Simulation summary

crystal  symmetry  theory  RMS Fermi speed [×10⁶ m/s]  ħω_ln [meV]  Allen–Dynes root-mean-square phonon frequency ω2 [meV]  λ⟨ω²⟩ [meV²]  median phonon energy weighted by α²F(ω)/ω [meV]  highest phonon energy ħω_max [meV]
Y2Ni3PdGe4  P-4m2  DFT-r2SCAN  0.52  14  17  130  15  35
LaAlSi2  P-3m1  DFT-r2SCAN  0.65  22  29  320  24  47
YNi2Ge2  I4/mmm  DFT-r2SCAN  0.51  13  17  120  12  33